With r2SCAN+rVV10, we obtain for TiVSe4 in P2/m a density of states at the Fermi level of 0.29 per eV per atom. With DFT (r2SCAN), we obtain for Ti5C3As2 in R-3m a density of states at the Fermi level of 0.60 per eV per atom. With r2SCAN+rVV10, we obtain for Rb2U2TiSe6 in C2/m a density of states at the Fermi level of 0.24 per eV per atom. Calculations on Ca2YIn in P4mm with DFT (r2SCAN) yield a density of states at the Fermi level of 0.74 per eV per atom. With DFT (r2SCAN), we obtain for CaY4Al5 in P4/mmm a density of states at the Fermi level of 0.40 per eV per atom. With DFT (r2SCAN), we obtain for MnRhPtGa in Pmmm a density of states at the Fermi level of 0.28 per eV per atom. With DFT (r2SCAN), we obtain for VPd4Pt3 in Pmmn a density of states at the Fermi level of 1.00 per eV per atom. Calculations on CaNbVIr2 in I-4m2 with DFT (r2SCAN) yield a density of states at the Fermi level of 0.62 per eV per atom. Calculations on Nb2Mo3 in P4/mmm with DFT (r2SCAN) yield a density of states at the Fermi level of 0.58 per eV per atom. Calculations on GdCoIn5 in P4/mmm with DFT (r2SCAN) yield a density of states at the Fermi level of 0.33 per eV per atom. Calculations on SrMg10Pd2 in Fmmm with DFT (r2SCAN) yield a density of states at the Fermi level of 0.46 per eV per atom. Calculations on Zr2Ni3AgAl2 in P3m1 with DFT (r2SCAN) yield a density of states at the Fermi level of 0.32 per eV per atom.